DFT results

Ca3C3Br2 (Cmcm)
functional: r2SCAN meta-GGA
mean Bader effective charge Q_B of Ca: 1.50 e
mean Bader effective charge Q_B of C: -0.96 e
mean Bader effective charge Q_B of Br: -0.82 e

Ag2AlGeTe4 (Pmn21)
functional: r2SCAN+rVV10
C44: 11.7 GPa
C55: 11.6 GPa
C66: 11.0 GPa

CaAl2O(BO3)2 (R-3c)
functional: r2SCAN meta-GGA
abs(C_Q) for Al: 11.1 MHz
max. NQR freq. (Al): 3.32 MHz
EFG V_zz (B): 2.72 ×10²¹ V/m²
η_Q(B): 0.00
abs(C_Q) for B: 2.67 MHz
max. NQR freq. (B): 1.34 MHz

Na2PtSe2 (Cmc21), As_Se, 4a site at (0, 0.22, 0.5)
functional: r2SCAN with HSE06 band edges
remark: further charges may be stable
0–0 transition energy for hole capture starting from charge state -1: 1.06 eV
lattice relaxation energy for hole capture by the -1 charge state: 0.28 eV
avg. phonon energy (h⁺ capture at q = -1): 20 meV
lower-bound Huang-Rhys factor for capture of a hole by the defect with charge -1: 13.8
classical barrier for nonradiative hole capture in charge state -1: 0.55 eV
peak emission energy E_em for hole capture at charge -1 (if radiative): 0.78 eV

BaTe2O6 (Cmcm), (010) surface, ending in Ba over O and 4 O
functional: r2SCAN meta-GGA
E_surf: 0.70 J/m2

Hf6PtAl2 (P-62m)
functional: r2SCAN meta-GGA
N(E) within ~0.2 eV of E_F: 0.730 states/eV per atom

ScTe(10-10) [P63/mmc]/TaO2(110) [P42/mnm]
functional: r2SCAN+rVV10
work of separation: 1.05 J/m2
d_min (film–substrate): 1.97 Å
work function of ScTe minus that of TaO2: -0.61 eV

NbPt7 (C2/m)
functional: r2SCAN meta-GGA
worst-axis resistivity scaling figure of merit ρ_0 × λ: 17.6 ×10⁻¹⁶ Ω m²

alpha-GeTe (R3m), Na on Ge's site
functional: HSE06 hybrid DFT
(0/-) CTL above the VBM: 0.00 eV
(0/-) CTL below the CBM: 0.73 eV

CaLaPd4Ge2 (P-6m2), Sn_Ge, site fraction 1/8
functional: r2SCAN+SOC
N(E) within ~0.4 eV of E_F: 0.538 states/eV per atom

KNaSrSn (F-43m)
functional: DFT (PBEsol)
bulk modulus B_0: 20 GPa

FrVBr3 (P63/mmc)
functional: r2SCAN+U+rVV10
mean-field transition temperature T_MF: 363 K
Weiss constant θ: -379 K

AgMg2F5 (Cmcm), at 300 K
functional: r2SCAN meta-GGA
phonon frequency below which 50% of the heat is carried for a grain size of 100 nm: 107 1/cm
phonon frequency below which 90% of the heat is carried for a grain size of 100 nm: 337 1/cm

wurtzite-derived Mg2PN3, H_i, in the growth limit that most favours this defect
functional: r2SCAN with HSE06 band edges
formation energy at the VBM for charge state +1: -0.24 eV
formation energy at the VBM for charge state 0: 3.42 eV
formation energy at the VBM for charge state -1: 5.47 eV

Sr2C3 (Fdd2), (100) face, outermost layer SrC, subsurface C
functional: r2SCAN meta-GGA
change in distance of the outermost C atoms from the slab midplane on relaxation: -0.67 Å
change in distance of the outermost Sr atoms from the slab midplane on relaxation: -0.13 Å

Sc4Bi2SbTe (P2/m)
functional: r2SCAN+rVV10
interband imaginary permittivity ε″ at 0.5 eV: 6.6
interband imaginary permittivity ε″ at 0.75 eV: 8.9
interband imaginary permittivity ε″ at 1 eV: 10
interband imaginary permittivity ε″ at 1.25 eV: 11
interband imaginary permittivity ε″ at 1.5 eV: 11
interband imaginary permittivity ε″ at 2 eV: 13